Simulation summary

r2SCANh gives transjordanite (Ni2P) a magnetic moment of 0.00 μB per formula unit. r2SCAN gives EuCo2Ge2 in I4/mmm a magnetic moment of 6.96 μB per formula unit. r2SCAN gives MgCdO2 in R-3m a magnetic moment of 0.00 μB per formula unit. r2SCAN+rVV10 gives Cs2CuTaS4 in C2 a magnetic moment of 0.00 μB per formula unit.